## NbMnCoPt intermetallic (Pmmm)
r2SCAN results
ε2^inter(3 eV): 26
ε2^inter(5 eV): 8.2

## Li4BaAg2 intermetallic (P42/mnm)
r2SCAN results
ε2^inter(0.5 eV): 82
ε2^inter(0.75 eV): 52
ε2^inter(1 eV): 29
ε2^inter(1.25 eV): 17
ε2^inter(1.5 eV): 12
ε2^inter(2 eV): 4.8

## Sc2Mg3Ni2 intermetallic (Cmmm)
r2SCAN results
ε2^inter(3 eV): 11
ε2^inter(5 eV): 3.4

## Ti5Pd5Cu2 intermetallic (C2/m)
r2SCAN results
ε2^inter(0.5 eV): 70
ε2^inter(0.75 eV): 51
ε2^inter(1 eV): 41
ε2^inter(1.25 eV): 35
ε2^inter(1.5 eV): 28
ε2^inter(2 eV): 21

## Ca2Pt5Si2 (calcium platinum silicide) (P4/mmm)
r2SCAN results
ε2^inter(0.5 eV): 40
ε2^inter(0.75 eV): 44
ε2^inter(1 eV): 39
ε2^inter(1.25 eV): 39
ε2^inter(1.5 eV): 39
ε2^inter(2 eV): 29

## ZrNb4S8 (zirconium niobium sulfide) (P63/mmc)
r2SCAN results
ε2^inter(0.5 eV): 1.9
ε2^inter(0.75 eV): 4.3
ε2^inter(1 eV): 7.1
ε2^inter(1.25 eV): 7.5
ε2^inter(1.5 eV): 13
ε2^inter(2 eV): 8.9

## Y2RuPdGa4 intermetallic (Amm2)
r2SCAN results
ε2^inter(3 eV): 13
ε2^inter(5 eV): 9.7

## Ca4PtAg3 intermetallic (Pm)
r2SCAN results
ε2^inter(0.5 eV): 58
ε2^inter(0.75 eV): 38
ε2^inter(1 eV): 27
ε2^inter(1.25 eV): 20
ε2^inter(1.5 eV): 16
ε2^inter(2 eV): 11

## Ti2Zn5Al intermetallic (Pbam)
r2SCAN results
ε2^inter(3 eV): 9.3
ε2^inter(5 eV): 20

## Ni3PtSi4 (nickel platinum silicide) (P21/m)
r2SCAN results
ε2^inter(3 eV): 14
ε2^inter(5 eV): 13

## BaPdSi3 (barium palladium silicide) (I4mm)
r2SCAN results
ε2^inter(3 eV): 18
ε2^inter(5 eV): 7.5

## MgTi4Ir5 intermetallic (P4/mmm)
r2SCAN results
ε2^inter(3 eV): 23
ε2^inter(5 eV): 14

## Ba2Pd4Sn3As (barium palladium tin arsenide) (P-4m2)
r2SCAN results
ε2^inter(3 eV): 6.5
ε2^inter(5 eV): 6.5

## Sc5MgAg4 intermetallic (P4/mmm)
r2SCAN results
ε2^inter(3 eV): 7.4
ε2^inter(5 eV): 5.8

## Sr3Rh2Ga9 intermetallic (Immm)
r2SCAN results
ε2^inter(0.5 eV): 50
ε2^inter(0.75 eV): 41
ε2^inter(1 eV): 38
ε2^inter(1.25 eV): 29
ε2^inter(1.5 eV): 26
ε2^inter(2 eV): 19

## TiMnFeGa intermetallic (F-43m)
r2SCAN results
ε2^inter(0.5 eV): 43
ε2^inter(0.75 eV): 41
ε2^inter(1 eV): 29
ε2^inter(1.25 eV): 18
ε2^inter(1.5 eV): 28
ε2^inter(2 eV): 19